Computed values

With GGA-PBEsol, we obtain for V5Ge (Cmmm) a unit cell volume (12 atoms) of 156.5 Å³.
With HSE06+D3, we obtain for TlAsO2 (Cc) a unit cell volume (16 atoms) of 290.7 Å³.
Calculations on ordered Ta0.5Nb0.5O2 (P21/c) with SevenNet-0 (machine-learned potential) yield a unit cell volume (12 atoms) of 145.8 Å³.
With optB86b-vdW, we obtain for Tl2Hg3Te4 (C2/c) a unit cell volume (Z = 4) of 1161 Å³.